First-principles data

crystal & space group & system & functional & remark & electrical resistivity at 300 K [uOhm cm] & observed \\
\hline
Sr$_2$Cd$_2$I & P6$_3$/mmc & - & PBEsol & - & 35.0 & - \\
BaPt$_3$Be$_2$ & P6/mmm & - & r2SCAN & - & 10.5 & - \\
Ti$_2$AlN & P6$_3$/mmc & (0001) biaxial strain, ε$_∥$ = -3%, ε$_⊥$ = 0 & PBEsol & - & 14.9 & unstrained Ti2AlN (211 MAX phase, P63/mmc): resistivity 34.3 μΩ cm (300 K, sample b, residual resistivity ratio 2.8) \\
LiIrAl$_2$ & Fm$\bar{3}$m & - & PBEsol & - & 9.6 & - \\
fluorite-type CoSi2 & Fm-3m & at 15 GPa & r2SCAN & - & 7.2 & CoSi2 (fluorite, Fm-3m) at ambient pressure: resistivity 15 μΩ cm (298 K, approximate) \\
TaWC & P3m1 & using the TaNbC cell parameters & PBEsol & - & 13.3 & - \\
Ca$_3$SnN & Pm$\bar{3}$m & - & PBEsol & - & 55.3 & - \\
shandite-type Ni$_3$In$_2$S$_2$ & - & - & r2SCAN & - & 25.3 & - \\
ordered W$_{0.25}$Mo$_{0.75}$ & P4/mmm & using the NbMo$_3$ cell parameters & PBEsol & - & 6.0 & - \\
KRh$_2$As$_2$ & I4/mmm & - & PBEsol & - & 24.4 & - \\
B1 titanium carbide & - & uniaxial ε_[111] = -1.5%, ε$_⊥$ = 0 & r2SCAN & - & 11.2 & unstrained TiC (NaCl type, Fm-3m): resistivity 59.5 μΩ cm \\
bcc potassium & - & -1% strain applied along the [110] axis & r2SCAN & - & 3.6 & unstrained K (Im-3m): resistivity 6.3 μΩ cm (273 K, ideal part, residual resistivity excluded) \\
ordered Zr$_{0.5}$Ti$_{0.5}$C & P4/nmm & 2/2 superlattice & PBEsol & - & 22.8 & - \\
ZrNbN & P3m1 & using the ZrWN cell parameters & PBEsol & - & 32.8 & - \\
TiRhAl2 & P3m1 & on the lattice of TiAgAl2 & r2SCAN & doubtful & 144.6 & - \\
B11 ZrAg & P4/nmm & - & r2SCAN & - & 16.2 & - \\